DFT results

Formula; Symmetry; Method; Remark; Result
Nb2In7C; P-3m1; r2SCAN; -; "conventional cell volume 217.9 Å³; number of atoms in the cell 10"
CsLiCdS₂; P3m1; TPSSh; -; "conventional cell volume 131.7 Å³; number of formula units Z 1; volume per atom 26.34 Å³"
Y₃Sc₂InN₆; P2/m; PBEsol; -; conventional cell volume (12 atoms) 156.9 Å³
Y₂MgSiO₆; P2₁/c; r2SCAN; -; "conventional cell volume 206.8 Å³; number of formula units Z 2; volume per atom 10.34 Å³"
CsGdSiS₄; P2₁2₁2₁; r2SCAN; -; "conventional cell volume 771.7 Å³; number of atoms in the cell 28; volume per atom 27.56 Å³"
LaYS₂; R3̄m; SevenNet-l3i5 (machine-learned potential); -; "conventional cell volume (hexagonal axes) 279.1 Å³; number of formula units Z 3; volume per atom 23.26 Å³"
K₂PdS₂; Immm; MACE-MPA-0 (machine-learned potential); -; "conventional cell volume 248.0 Å³; number of formula units Z 2"
SrO₂ (strontium dioxide); Cmcm; TM; doubtful: it relaxed to a cell whose proportions differ from the given one's by over 8%; "conventional cell volume (Z = 4) 205.3 Å³; volume per atom 17.10 Å³"
RbPbSbBr₆; P312; r2SCAN; -; "conventional cell volume (9 atoms) 368.3 Å³; volume per atom 40.92 Å³"
Tm₁₃In₂; P1̄; r2SCAN; -; "conventional cell volume 435.8 Å³; number of formula units Z 1"
HfSn₂; P6₂22; r2SCAN; -; "conventional cell volume 200.4 Å³; number of atoms in the cell 9"
SnGeSTe; Cm; SevenNet-0 (machine-learned potential); doubtful: it relaxed to a cell whose proportions differ from the given one's by over 8%; "conventional cell volume 461.4 Å³; number of atoms in the cell 16; volume per atom 28.84 Å³"
BaNi₂TiO₆; Cm; r2SCAN+U; -; "conventional cell volume 1861 Å³; number of atoms in the cell 160"
ordered PbSe₀.₂₅Te₀.₇₅; R3̄m; PET-MAD-S 1.6 (machine-learned potential); -; "conventional cell volume (hexagonal axes) 809.9 Å³; number of atoms in the cell 24"
BaRh₂GeP; I4mm; PET-OMat-S (machine-learned potential); -; "conventional cell volume 213.0 Å³; number of atoms in the cell 10"
YAl2Si2; P-3m1; PBE; -; conventional cell volume (Z = 1) 100.7 Å³